When rhombohedral Ta3MnMg4N8 [R-3m] is calculated with r2SCAN, the resistivity times mean free path along worst axis is 30.3 ×10⁻¹⁶ Ω m² and the spin polarisation of current is -21 %.
We ran r2SCAN on tetragonal Au4IrY5 [P4/mmm] and found that its resistivity times mean free path along worst axis is 19.3 ×10⁻¹⁶ Ω m².
We ran r2SCAN on hexagonal La4N2BrCl [P-6m2] and found that its resistivity times mean free path along worst axis is 273 ×10⁻¹⁶ Ω m².
When monoclinic Al4Ca5 [C2/m] is calculated with r2SCAN, the resistivity times mean free path along worst axis is 44.6 ×10⁻¹⁶ Ω m².
When hexagonal PbZnCa [P6_3mc] is calculated with r2SCAN, the resistivity times mean free path along worst axis is 186 ×10⁻¹⁶ Ω m².
When tetragonal Sn8Ni3Mg4 [P-4m2] is calculated with r2SCAN, the resistivity times mean free path along worst axis is 26.3 ×10⁻¹⁶ Ω m².
When tetragonal Au2MgSrSi [I-4m2] is calculated with r2SCAN, the resistivity times mean free path along worst axis is 20.0 ×10⁻¹⁶ Ω m².
When tetragonal Cu2SrGe2 [I4/mmm] is calculated with r2SCAN, the resistivity times mean free path along worst axis is 14.7 ×10⁻¹⁶ Ω m².
When tetragonal Ag6SrGe2 [P4/mmm] is calculated with r2SCAN, the resistivity times mean free path along worst axis is 16.8 ×10⁻¹⁶ Ω m².
When tetragonal RhNi2CaB [P4/mmm] is calculated with r2SCAN, the resistivity times mean free path along worst axis is 66.2 ×10⁻¹⁶ Ω m².
When orthorhombic Zn3PdCa4 [Pmm2] is calculated with r2SCAN, the resistivity times mean free path along worst axis is 26.0 ×10⁻¹⁶ Ω m².
When trigonal Cr2InBaO8 [P-3] is calculated with r2SCAN+U, the resistivity times mean free path along worst axis is 129 ×10⁻¹⁶ Ω m² and the spin polarisation of current is 100 %.
When hexagonal Pt3Gd5 [P6_3/mcm] is calculated with r2SCAN, the resistivity times mean free path along worst axis is 33.5 ×10⁻¹⁶ Ω m² and the spin polarisation of current is 7 %.
We ran r2SCAN on orthorhombic Au3RhLa2 [Pmm2] and found that its resistivity times mean free path along worst axis is 31.0 ×10⁻¹⁶ Ω m².
When orthorhombic RuZr4N2 [Cmcm] is calculated with r2SCAN, the resistivity times mean free path along worst axis is 24.6 ×10⁻¹⁶ Ω m².
When Cu15Ga [P4/mmm] is calculated with r2SCAN, the resistivity times mean free path along worst axis is 8.44 ×10⁻¹⁶ Ω m².